First-principles data

Formula	Space group	Case	Theory	Remark	Result
cubic perovskite strontium metasilicate	-	hole carriers	r2SCAN + spin-orbit coupling	-	maximum PF/τ at 300 K 29 ×10¹⁰ W/(m K² s); maximum PF/τ at 600 K 66 ×10¹⁰ W/(m K² s); maximum PF/τ at 900 K 92 ×10¹⁰ W/(m K² s)
PdCaTe	#194	CB electrons	r2SCAN + spin-orbit coupling	The undoped crystal's own electrons and holes change the coefficient by 10 μV/K or more up to 10¹⁸ per cm³ at 300 K, up to 10¹⁹ at 600 K and up to 10²⁰ at 900 K, and the second set's often at heavier doping and lower temperature too. Those values, of which some even have their sign reversed, hang on the gap, and on giving electrons and holes the same relaxation time. r2SCAN usually makes a gap too narrow. HSE06 gives these bands a gap of 0.14 eV	maximum PF/τ at 300 K 36 ×10¹⁰ W/(m K² s); maximum PF/τ at 600 K 94 ×10¹⁰ W/(m K² s); maximum PF/τ at 900 K 140 ×10¹⁰ W/(m K² s)
GaHgSbTe	#160	CB electrons	HSE06 + spin-orbit coupling	-	largest ratio of power factor to scattering time at 300 K with a thermopower of at least 100 μV/K in magnitude 0.57 ×10¹⁰ W/(m K² s)
ScGa3N4	Cm	holes	HSE06 + spin-orbit coupling	-	maximum PF/τ at 300 K 22 ×10¹⁰ W/(m K² s); maximum PF/τ at 600 K 44 ×10¹⁰ W/(m K² s); maximum PF/τ at 900 K 54 ×10¹⁰ W/(m K² s)
In3AgSb2Te2	#115	CB electrons	HSE06 + spin-orbit coupling	-	maximum PF/τ at 300 K 1.5 ×10¹⁰ W/(m K² s); maximum PF/τ at 600 K 6.4 ×10¹⁰ W/(m K² s); maximum PF/τ at 900 K 16 ×10¹⁰ W/(m K² s)
rock-salt SnSe	Fm-3m	holes	HSE06 + spin-orbit coupling	-	maximum PF/τ at 300 K 28 ×10¹⁰ W/(m K² s); maximum PF/τ at 600 K 77 ×10¹⁰ W/(m K² s); maximum PF/τ at 900 K 130 ×10¹⁰ W/(m K² s)
Hg3ZnS4	P-43m	electrons	HSE06 + spin-orbit coupling	-	maximum PF/τ at 300 K 1.2 ×10¹⁰ W/(m K² s); maximum PF/τ at 600 K 3.4 ×10¹⁰ W/(m K² s); maximum PF/τ at 900 K 6.2 ×10¹⁰ W/(m K² s)
ScAg2YO4	#164	CB electrons	r2SCAN + spin-orbit coupling	-	maximum PF/τ at 300 K 4.1 ×10¹⁰ W/(m K² s); maximum PF/τ at 600 K 10 ×10¹⁰ W/(m K² s)